First-principles data

compound	system	method	remark	result
a-O0.7143Ta0.2857	carbon interstitial (C_i)	HSE06	this method missed its lab check; a learned potential made the glass	trap level σ over sites (vertical transition +3 → +4, energies from Ev) 1.51 eV; trap level σ over sites (vertical transition +1 → +2, energies from Ev) 0.42 eV; trap level σ over sites (vertical transition 0 → +1, energies from Ev) 0.67 eV; trap level σ over sites (vertical transition -1 → 0, energies from Ev) 0.55 eV; trap level σ over sites (vertical transition -1 → -2, energies from Ev) 0.25 eV; trap level σ over sites (vertical transition -2 → -1, energies from Ev) 0.47 eV
a-O0.6La0.2Al0.2	tellurium substitutional on aluminum (Te_Al)	HSE06	this method missed its lab check; a learned potential made the glass	trap level σ over sites (vertical transition +3 → +2, energies from Ev) 0.51 eV; trap level σ over sites (vertical transition +2 → +1, energies from Ev) 0.42 eV; trap level σ over sites (vertical transition 0 → +1, energies from Ev) 0.41 eV
a-O0.4545Si0.3636N0.1818	iron substitutional on silicon (Fe_Si)	HSE06	this method missed its lab check in oxides; a learned potential made the glass; HSE06 spreads holes too much in silica; only 2 of 6 sites gave a value	trap level σ over sites (vertical transition +1 → 0, energies from Ev) 0.29 eV; trap level σ over sites (vertical transition -1 → 0, energies from Ev) 0.24 eV
amorphous InGaZnO4	Pb on Ga's site	HSE06	this method missed its lab check; a learned potential made the glass	trap level σ over sites (vertical transition 0 → +1, energies from Ev) 0.27 eV; trap level σ over sites (vertical transition -1 → 0, energies from Ev) 0.14 eV